DFT results

Formula & Space group & Functional & Result \\
\hline
NiTeZn & #216 & PBEsol+DMFT & linear specific heat coefficient γ 2.220 mJ/(mol K²) \\
Sc3Cu4Si4 & Immm & r2SCAN & heat capacity at constant volume (50 K) 43 J/(mol K); heat capacity at constant volume (100 K) 130 J/(mol K); heat capacity at constant volume (200 K) 217 J/(mol K); heat capacity at constant volume (298 K) 245 J/(mol K); heat capacity at constant volume (600 K) 266 J/(mol K); heat capacity at constant volume (1000 K) 272 J/(mol K) \\